We ran r2SCAN on Y₃Co₄Si₄ (I-43m) and found that its mean net atomic charge of Y from Bader analysis is 1.64 e, its mean net atomic charge of Co from Bader analysis is -0.73 e and its mean net atomic charge of Si from Bader analysis is -0.50 e.
We ran r2SCAN on Ni4AuGa3 (P4/mmm) and found that its mean net atomic charge of Ni from Bader analysis is -0.15 e, its mean net atomic charge of Au from Bader analysis is -0.65 e and its mean net atomic charge of Ga from Bader analysis is 0.42 e.
When La₄Cu₂Ag₅ (P2/m) is calculated with r2SCAN, the mean net atomic charge of La from Bader analysis is 1.44 e, the mean net atomic charge of Cu from Bader analysis is -0.74 e and the mean net atomic charge of Ag from Bader analysis is -0.85 e.
When Th₃Ni₂B₂C₃ (I4/mmm) is calculated with r2SCAN, the mean net atomic charge of Th from Bader analysis is 2.04 e, the mean net atomic charge of Ni from Bader analysis is -0.20 e, the mean net atomic charge of B from Bader analysis is 0.38 e and the mean net atomic charge of C from Bader analysis is -2.16 e.
We ran r2SCAN on Y2InAl2 (P4/mbm) and found that its mean net atomic charge of Y from Bader analysis is 1.47 e, its mean net atomic charge of In from Bader analysis is -1.21 e and its mean net atomic charge of Al from Bader analysis is -0.87 e.
When AgCrSe₂ (P-3m1) is calculated with r2SCAN, the mean net atomic charge of Ag from Bader analysis is 0.44 e, the mean net atomic charge of Cr from Bader analysis is 1.25 e and the mean net atomic charge of Se from Bader analysis is -0.85 e.
When Ti₃TaPd (C2/m) is calculated with r2SCAN, the mean net atomic charge of Ti from Bader analysis is 0.70 e, the mean net atomic charge of Ta from Bader analysis is -0.51 e and the mean net atomic charge of Pd from Bader analysis is -1.58 e.
We ran r2SCAN on Cu2Au7Al2 (C2/m) and found that its mean net atomic charge of Cu from Bader analysis is 0.19 e, its mean net atomic charge of Au from Bader analysis is -0.61 e and its mean net atomic charge of Al from Bader analysis is 1.95 e.